[r2SCAN] BiBr6CsLi2 [No. 148]: unit cell volume (hexagonal axes, Z = 3) = 1121 Å³
[r²SCAN+rVV10] Bi3Pb4 [No. 176]: volume of the unit cell (14 atoms) = 429.7 Å³